DFT results

W3P2N (#190) by SevenNet-l3i5 (machine-learned potential) → conventional cell volume (12 atoms) 151.9 Å³, volume per atom 12.66 Å³
C2H8Br2Si2 (Pbca) by r2SCAN+rVV10 → conventional cell volume 765.0 Å³, number of atoms in the cell 56
PtBa3O4 (#139) by r²SCAN → conventional cell volume (Z = 2) 291.3 Å³
BiBa2SbO6 (#12) by r²SCAN → conventional cell volume 314.4 Å³, number of atoms in the cell 20
Al3Cu2NiHfSc2 (#38) by r²SCAN → conventional cell volume (Z = 2) 289.4 Å³, volume per atom 16.08 Å³
Ir3CoNb2 (#12) by HSE06 (remark: doubtful) → conventional cell volume 182.2 Å³, number of formula units Z 2
Sn2MgTe3 (#164) by MACE-MPA-0 (machine-learned potential) → conventional cell volume 185.9 Å³, number of formula units Z 1
ScYN2 (#123) by LDA → conventional cell volume 49.83 Å³, number of atoms in the cell 4
CoFe2Mn (#166) by GGA-PBEsol (remark: doubtful) → conventional cell volume (hexagonal axes, 12 atoms) 123.2 Å³
NbNaO3 (#38) by GGA-PBE → conventional cell volume (Z = 2) 127.6 Å³
FeSmN2 (#123) by r²SCAN → conventional cell volume (Z = 1) 49.16 Å³
Sr2AlSbO6 (Fm-3m) by PET-OMAD-S (machine-learned potential) → conventional cell volume 469.6 Å³, number of formula units Z 4, volume per atom 11.74 Å³
CrB-type SrSi by GGA-PBE → conventional cell volume 222.6 Å³, number of atoms in the cell 8
Zn2CuTa (#123) by GGA-PBEsol → conventional cell volume (4 atoms) 55.57 Å³
CdSnS2 (#166) by MACE-MPA-0 (machine-learned potential) → conventional cell volume (hexagonal axes, 12 atoms) 275.4 Å³, volume per atom 22.95 Å³
half-Heusler NiTiSi by LDA → conventional cell volume 163.5 Å³, number of atoms in the cell 12
Ru2Si (#62) by GGA-PBEsol → conventional cell volume 154.3 Å³, number of atoms in the cell 12, volume per atom 12.86 Å³
NiPdMnFe (#47) by MACE-MPA-0 (machine-learned potential) → conventional cell volume 52.64 Å³, number of formula units Z 1
ZrHf2S4Se2 (#12) by PBE+D3(BJ) → conventional cell volume 405.9 Å³, number of atoms in the cell 18
AgSn2Se3 (C2/m) by GGA-PBE → conventional cell volume (Z = 4) 599.5 Å³
AuLu (#63) by r²SCAN → conventional cell volume 177.8 Å³, number of atoms in the cell 8
Y6AsBi5 (#12) by r²SCAN → conventional cell volume (Z = 2) 728.9 Å³, volume per atom 30.37 Å³
MgHfO3 (C2/m) by GGA-PBEsol → conventional cell volume 249.6 Å³, number of atoms in the cell 20
Cu4KAs2 (#166) by r²SCAN → conventional cell volume (hexagonal axes, Z = 3) 374.4 Å³